DFT results

r²SCAN+rVV10 predicts that C<sub>14</sub>H<sub>13</sub>PS [P2<sub>1</sub>] has an elastic shear modulus of 5.0 GPa, a Young's modulus (Y) of 12.9 GPa, a Poisson's ratio ν of 0.29, a mass per unit volume of 1.38 g cm⁻³, a B of 10.3 GPa and an A^U of 0.81.

r²SCAN gives Ge<sub>3</sub>Te<sub>4</sub> [R-3m] an elastic shear modulus of 4 GPa and a Young's modulus (Y) of 12 GPa.